DFT results

At the r²SCAN level, NbSe₃Sr (Pm3̄m) shows a crystal density of 5.280 g/cm³, a mean NN distance of 2.752 Å, a lattice constant a of 5.082 Å and an average distance from the Se site to its 2 nearest neighbors of 2.541 Å.